{"formula": "Fe3SnAl2", "sg": "P4/mmm, #123", "case": "on the lattice of Fe3GaAl2", "xc": "PBEsol+DMFT", "γ [mJ/(mol K²)]": 28.200}
{"formula": "Zr2TiC2", "sg": "C2/m, #12", "case": "(010) surface, 9.3 Å film", "xc": "PBEsol+DMFT", "γ [mJ/(mol K²)]": 6.040}
{"formula": "Ta5Co", "sg": "P2/m", "xc": "PBEsol+DMFT", "γ [mJ/(mol K²)]": 19.980}
{"formula": "MnCo2Ga4", "sg": "P4/mmm, #123", "xc": "PBEsol+DMFT", "γ [mJ/(mol K²)]": 38.115}
{"formula": "CoPt2Cu2Al", "sg": "Fmm2, #42", "case": "at 12 GPa", "xc": "PBEsol+DMFT", "γ [mJ/(mol K²)]": 24.972}
{"formula": "FePdP", "sg": "P4/nmm, #129", "case": "(100) surface, 10.8 Å film", "xc": "PBEsol+DMFT", "γ [mJ/(mol K²)]": 32.67}
{"formula": "RhAl2", "sg": "Fm-3m, #225", "xc": "PBEsol+DMFT", "γ [mJ/(mol K²)]": 3.423}
{"formula": "rutile vanadium(IV) oxide (VO2)", "sg": "P42/mnm, #136", "xc": "PBEsol+DMFT", "γ [mJ/(mol K²)]": 20.358}
{"formula": "Y2Cu2O5", "sg": "C2/m", "xc": "PBEsol+DMFT", "remark": "doubtful: the run may have ended in a false, metastable or unconverged electronic or spin state", "γ [mJ/(mol K²)]": 31.734}
{"formula": "Ni5GaSe2", "sg": "I4/mmm, #139", "case": "isolated sheet, 2 layers", "xc": "PBEsol+DMFT", "γ [mJ/(mol K²)]": 12.936}
{"formula": "VSnSe4", "sg": "P-1, #2", "xc": "PBEsol+DMFT", "γ [mJ/(mol K²)]": 19.482}
{"formula": "Co4PtCu4", "sg": "I4/mmm, #139", "xc": "PBEsol+DMFT", "γ [mJ/(mol K²)]": 179.73}
{"formula": "Ni2AuPb", "sg": "Fm-3m, #225", "xc": "PBEsol+DMFT", "γ [mJ/(mol K²)]": 7.980}
{"formula": "HfTa5Mn6", "sg": "Cmmm", "xc": "PBEsol+DMFT", "γ [mJ/(mol K²)]": 21.97}
{"formula": "Cu3NiTe3Se", "sg": "R3m, #160", "xc": "PBEsol+DMFT", "γ [mJ/(mol K²)]": 10.424}
{"formula": "titanium digermanide (TiGe2)", "sg": "P6222, #180", "xc": "PBEsol+DMFT", "γ [mJ/(mol K²)]": 3.654}